[GGA-PBEsol] Ga3AlN2P2 [R3m]: unit cell volume (hexagonal axes) = 371.9 Å³, number of atoms in the cell = 24
[GGA-PBEsol] F2In2O5Pb3 [I4/mmm]: unit cell volume = 374.2 Å³, number of formula units Z = 2, volume per atom = 15.59 Å³
[HSEsol+SOC] hafnium rhenium tin sulfide (HfReSn2S8) [C2/m]: unit cell volume (Z = 2) = 529.9 Å³
[EAM (force field)] intermetallic Pt5Ag [Cmmm]: unit cell volume = 180.7 Å³, number of atoms in the cell = 12, volume per atom = 15.06 Å³
[r²SCAN] intermetallic Y5Ni2Au2 [Cmce]: unit cell volume (Z = 4) = 836.6 Å³
[r2SCAN+D3(BJ)] platinum sulfide (Pt2S3) [R-3m]: unit cell volume (hexagonal axes) = 535.9 Å³, number of atoms in the cell = 30
[HISS] lanthanum indium oxide (La4In2O) [I4/mmm]: unit cell volume (14 atoms) = 425.1 Å³
[PBE+D3(BJ)] Cl4N4SnTiZr2 [Fmm2]: unit cell volume = 911.1 Å³, number of atoms in the cell = 48